Computed values

compound; symmetry; functional; remark; formation energy per atom [eV atom⁻¹]
CdTl2GeS4; I-42m; LDA; doubtful: it includes the strain energy of another functional's geometry; -0.5